Simulation summary

Compound	Symmetry	Theory	Result
TlOBr	Pmmn, orthorhombic	r2SCAN+rVV10 shifted to the HSE06 gap	refractive index at long wavelengths 2.27; electronic permittivity 5.17; refractive index at 589 nm 2.56; birefringence at long wavelengths 0.179; birefringence at 589 nm 0.310; onset of direct absorption at 1 per μm 1.90 eV
barium bismuth tantalum oxide BaBi2Ta2O9	Cmc2_1, orthorhombic	r2SCAN shifted to the HSE06 gap	refractive index at long wavelengths 2.19; electronic permittivity 4.82; refractive index at 589 nm 2.26; birefringence at long wavelengths 0.024; birefringence at 589 nm 0.028; Abbe number 27
rubidium sodium uranium bromide RbNaUBr6	P-31c, trigonal	r2SCAN+U shifted to the HSE06 gap	refractive index at long wavelengths 1.68; electronic permittivity 2.84; refractive index at 589 nm 1.72; birefringence at long wavelengths 0.006; birefringence at 589 nm 0.008; Abbe number 26
double perovskite Cs2AgInBr6	Fm-3m, cubic	r2SCAN+rVV10 shifted to the HSE06 gap	refractive index at long wavelengths 2.02; electronic permittivity 4.06; refractive index at 589 nm 2.16; onset of direct absorption at 1 per μm 2.24 eV; theoretical onset above band gap 0.96 eV; onset of direct absorption at 10 per μm 3.27 eV
cesium potassium lithium bromide CsKLiBr3	Cmcm, orthorhombic	r2SCAN+rVV10 shifted to the HSE06 gap	refractive index at long wavelengths 1.64; electronic permittivity 2.69; refractive index at 589 nm 1.66; birefringence at long wavelengths 0.004; birefringence at 589 nm 0.004; Abbe number 39
AsTeS3	P2_1/c, monoclinic	r2SCAN shifted to the HSE06 gap+SOC	refractive index at long wavelengths 3.62; electronic permittivity 13.1; refractive index at 589 nm 3.75; birefringence at long wavelengths 0.541; birefringence at 589 nm 1.700; onset of direct absorption at 1 per μm 0.44 eV
copper zirconium selenide Cu4ZrSe4	I-42m, tetragonal	r2SCAN shifted to the HSE06 gap	refractive index at long wavelengths 2.80; electronic permittivity 7.85; refractive index at 589 nm 3.11; birefringence at long wavelengths 0.013; birefringence at 589 nm 0.017; onset of direct absorption at 1 per μm 2.55 eV
β-BaCu4S3	-	r2SCAN shifted to the HSE06 gap	refractive index at long wavelengths 2.87; electronic permittivity 8.23; refractive index at 589 nm 3.14; birefringence at long wavelengths 0.244; birefringence at 589 nm 0.262; onset of direct absorption at 1 per μm 1.47 eV